Calculated properties

r2SCAN gives tetragonal Y$_{4}$PdAg$_{3}$ (P4/mmm) a ΔE$_{hull}$ of 11 meV/atom, a cohesion energy of 4.11 eV per atom, a total density of states (TDOS) at E$_{F}$ of 0.62 per eV per atom, a bare Sommerfeld coefficient of 11.60 mJ/(mol K²) and a calculated density of 7.03 g/cm3.
r2SCAN gives Au7In3 a ΔV/V on formation from the elements of -4.80 %, a formation enthalpy of -163.8 kJ/mol and an energy above the convex hull of competing phases of -3.4 kJ/mol.
r2SCAN predicts that tetragonal HgTh$_{2}$N$_{2}$ (I4/mmm) has a ΔE$_{hull}$ of 0.0 meV/atom, a cohesion energy of 5.90 eV per atom, a total density of states (TDOS) at E$_{F}$ of 0.32 per eV per atom, a bare Sommerfeld coefficient of 3.75 mJ/(mol K²), a calculated density of 10.59 g/cm3 and a formation energy E$_{f}$ calculated with spin–orbit coupling (SOC) of -1.531 eV per atom.
r²SCAN+rVV10 gives amorphous Zr47Al31Hf11Y11 oxynitride with 45% N (remark: a learned potential made the glass) a vibrational entropy at 300 K of 2.13 k_B per atom and a zero-point vibrational energy of 74.0 meV/atom.
r2SCAN gives Dy3CoGaSe7 (P63) a S$_{vib}$ at 50 K of 66 J/(mol K), a S$_{vib}$ at 100 K of 185 J/(mol K), a S$_{vib}$ at 200 K of 359 J/(mol K), a S$_{vib}$ at 298 K of 472 J/(mol K), a S$_{vib}$ at 600 K of 676 J/(mol K) and a S$_{vib}$ at 1000 K of 828 J/(mol K).
r²SCAN+rVV10 predicts that amorphous Si$_{32.3}$La$_{4.7}$Al$_{2.4}$O$_{31.5}$N$_{29.1}$ (remark: a learned potential made the glass) has a vibrational entropy at 300 K of 1.59 k_B per atom and a zero-point vibrational energy of 101 meV/atom.
r2SCAN predicts that monoclinic RhPd$_{2}$Pt$_{6}$ (C2/m) has a ΔE$_{hull}$ of 51 meV/atom, a cohesion energy of 5.29 eV per atom, a total density of states (TDOS) at E$_{F}$ of 1.17 per eV per atom, a bare Sommerfeld coefficient of 24.84 mJ/(mol K²), a calculated density of 18.02 g/cm3 and a formation energy E$_{f}$ calculated with spin–orbit coupling (SOC) of 0.017 eV per atom.
r²SCAN+rVV10 gives rhombohedral La$_{8}$P$_{3}$Se$_{4}$F (R$\bar{3}$m) a ΔE$_{hull}$ of 73 meV/atom, a cohesion energy of 5.70 eV per atom, a total density of states (TDOS) at E$_{F}$ of 0.48 per eV per atom, a bare Sommerfeld coefficient of 18.1 mJ/(mol K²) and a calculated density of 5.94 g/cm3.
r2SCAN gives tetragonal AgTeSe$_{2}$ (I4/mmm) a ΔE$_{hull}$ of 68 meV/atom, a cohesion energy of 2.55 eV per atom, a total density of states (TDOS) at E$_{F}$ of 0.57 per eV per atom, a bare Sommerfeld coefficient of 5.40 mJ/(mol K²), a calculated density of 6.94 g/cm3 and a formation energy E$_{f}$ calculated with spin–orbit coupling (SOC) of 0.003 eV per atom.
PBEsol+DMFT gives orthorhombic CrWN$_{2}$ (Pmm2) a Sommerfeld coefficient γ of 11.684 mJ/(mol K²).
r2SCAN predicts that Ca2Pt7AlAs3 (I-4m2) has a ΔE$_{hull}$ of 24 meV/atom, a cohesion energy of 5.17 eV per atom, a total density of states (TDOS) at E$_{F}$ of 0.31 per eV per atom, a bare Sommerfeld coefficient of 9.6 mJ/(mol K²), a calculated density of 12.1 g/cm3 and a formation energy E$_{f}$ calculated with spin–orbit coupling (SOC) of -0.824 eV per atom.
r2SCAN predicts that tetragonal Mn$_{2}$Ni$_{9}$As (P4/mmm) has a ΔE$_{hull}$ of 14 meV/atom, a cohesion energy of 4.45 eV per atom, a total density of states (TDOS) at E$_{F}$ of 0.54 per eV per atom, a bare Sommerfeld coefficient of 15.4 mJ/(mol K²) and a calculated density of 8.81 g/cm3.
PBEsol+DMFT predicts that hexagonal Ni$_{7}$Sn (P$\bar{6}$m2) (-2.4% (0001) biaxial strain) has a Sommerfeld coefficient γ of 87.84 mJ/(mol K²).
r2SCAN gives tetragonal VNiPd$_{6}$ (P4/mmm) a ΔE$_{hull}$ of 29 meV/atom, a cohesion energy of 4.39 eV per atom, a total density of states (TDOS) at E$_{F}$ of 0.91 per eV per atom, a bare Sommerfeld coefficient of 17.12 mJ/(mol K²) and a calculated density of 10.85 g/cm3.
r2SCAN gives tetragonal MgAuGa$_{5}$ (P4/mmm) a ΔE$_{hull}$ of 148 meV/atom, a cohesion energy of 2.80 eV per atom, a total density of states (TDOS) at E$_{F}$ of 0.36 per eV per atom, a bare Sommerfeld coefficient of 5.95 mJ/(mol K²), a calculated density of 7.28 g/cm3 and a formation energy E$_{f}$ calculated with spin–orbit coupling (SOC) of -0.052 eV per atom.
r²SCAN+rVV10 gives amorphous Hf50Zr29Y21 oxide (remark: a learned potential made the glass) a vibrational entropy at 300 K of 2.43 k_B per atom and a zero-point vibrational energy of 66.0 meV/atom.